DFT results

r2SCAN+U gives W3RuFeMn3O16 [C2] a cell volume V (Z = 2) of 537.6 Å³.
r2SCAN meta-GGA predicts that Sn2Ti2Ga2O9 [P2_1] has a cell volume V of 395.7 Å³, a number of formula units Z of 2 and a volume per atom of 13.19 Å³.
r2SCAN+D4 predicts that 2H-MoS2 [P6_3/mmc] has a cell volume V of 109.0 Å³ and a number of atoms in the cell of 6.
DFT (PBEsol) predicts that ordered ZrTa0.5Nb2.5S6 [P1] has a cell volume V of 408.6 Å³, a number of atoms in the cell of 20 and a volume per atom of 20.43 Å³.